{"formula": "Sr₂NBr (strontium nitride bromide)", "sg": "R-3m, #166", "xc": "PBEsol", "cell volume (hexagonal axes, 12 atoms) [Å³]": 286.5, "volume per atom [Å³]": 23.87}
{"formula": "B₁₃Ge₂", "sg": "R-3m, #166", "xc": "RPBE", "cell volume (hexagonal axes) [Å³]": 428.5, "number of formula units Z": 3}
{"formula": "HfAg₃TlS₄", "sg": "P-43m, #215", "xc": "r²SCAN+rVV10", "cell volume (9 atoms) [Å³]": 240.1}
{"formula": "rorisite (calcium chlorofluoride)", "xc": "r²SCAN", "cell volume [Å³]": 102.8, "number of formula units Z": 2}
{"formula": "Ni₂ThSi₂", "sg": "I4/mmm, #139", "xc": "PBEsol", "cell volume (10 atoms) [Å³]": 154.8}
{"formula": "Cd₂GeTe₄", "sg": "I-4, #82", "xc": "HSE06+D3", "cell volume (Z = 2) [Å³]": 436.2}
{"formula": "AuLuSi", "sg": "P6₃mc, #186", "xc": "HSE06", "cell volume (Z = 2) [Å³]": 115.8}
{"formula": "Cu₂AuAgCa₂Si₄", "sg": "C222, #21", "xc": "HISS+SOC", "cell volume (20 atoms) [Å³]": 352.0}
{"formula": "BiRa₃BO₃", "sg": "P-42₁m, #113", "xc": "r²SCAN+rVV10", "cell volume [Å³]": 425.6, "number of atoms in the cell": 16}
{"formula": "BiNaO₂", "sg": "R-3m, #166", "xc": "MACE-MPA-0 (machine-learned potential)", "cell volume (hexagonal axes, 12 atoms) [Å³]": 188.6}
{"formula": "AgBP₂S₆", "sg": "C2, #5", "xc": "rVV10", "cell volume [Å³]": 422.4, "number of formula units Z": 2}
{"formula": "beta-Pd₃Mg", "xc": "PBE", "cell volume (4 atoms) [Å³]": 62.52}
{"formula": "Sr₄BaN₂S₂", "sg": "C2/m, #12", "xc": "PBEsol", "cell volume (Z = 2) [Å³]": 454.6, "volume per atom [Å³]": 25.25}
{"formula": "V₂MgO₄", "sg": "I4₁/amd, #141", "xc": "r²SCAN", "cell volume [Å³]": 295.7, "number of atoms in the cell": 28}
{"formula": "Li2BeSiO4", "sg": "C2221", "xc": "PBEsol", "cell volume (Z = 4) [Å³]": 290.3, "volume per atom [Å³]": 9.072}
{"formula": "MoBeN₂", "sg": "P6₃mc, #186", "xc": "r²SCAN", "cell volume [Å³]": 70.32, "number of atoms in the cell": 8}
{"formula": "PbNa₂I₄", "sg": "P2/m, #10", "xc": "PET-OMat-S (machine-learned potential)", "cell volume [Å³]": 285.3, "number of formula units Z": 1}
{"formula": "orthorhombic copper cadmium germanium sulfide", "xc": "r²SCAN", "cell volume [Å³]": 316.3, "number of atoms in the cell": 16, "volume per atom [Å³]": 19.77}
{"formula": "Sn₃GeO₈", "sg": "Pmmm, #47", "xc": "SevenNet-0 (machine-learned potential)", "cell volume [Å³]": 142.8, "number of formula units Z": 1, "volume per atom [Å³]": 11.90}
{"formula": "Pt₆TaSc", "sg": "P4/mmm, #123", "xc": "r²SCAN", "cell volume [Å³]": 125.7, "number of atoms in the cell": 8, "volume per atom [Å³]": 15.71}
{"formula": "IrO2", "sg": "P42/mnm", "xc": "r²SCAN", "cell volume (6 atoms) [Å³]": 63.66}
{"formula": "Cu₁₀Ni₅Co", "sg": "Cmmm, #65", "xc": "EAM (force field)", "cell volume [Å³]": 367.6, "number of formula units Z": 2, "volume per atom [Å³]": 11.49}
{"formula": "Zr₃Te₂", "sg": "I4/mmm, #139", "xc": "r²SCAN", "cell volume (10 atoms) [Å³]": 265.6}
{"formula": "Sb3S4", "sg": "R-3m", "xc": "rev-vdW-DF2", "cell volume (hexagonal axes) [Å³]": 513.4, "number of atoms in the cell": 21}